TmDyK2Te4 (P2/m) was studied in r2SCAN+rVV10, where its formation energy equals -1.64 eV per atom.